DFT results

r2SCAN run on orthorhombic Ru1 Sc1 Ta1 (Cmcm) finished: reflectance dip wavelength = 400 nm, reflectance at the local minimum of the reflection spectrum = 47 %
r2SCAN run on tetragonal Ir1 S2 Y3 (I4/mmm) finished: reflectance dip wavelength = 730 nm, reflectance at the local minimum of the reflection spectrum = 15 %
r2SCAN run on cubic B6 Np1 (Pm-3m) finished: reflectance dip wavelength = 410 nm, reflectance at the local minimum of the reflection spectrum = 29 %
r2SCAN run on MgTi5Ir6 (Immm) finished: reflectance dip wavelength = 690 nm, reflectance at the local minimum of the reflection spectrum = 53 %